Nb4S5 (R3m) by r²SCAN+rVV10 => mean discharge potential against lithium with a lower cut-off of 0.05 V 1.11 V, Li storage capacity down to 0.05 V 504 mAh/g, volume change on Li uptake down to 0.05 V 98 %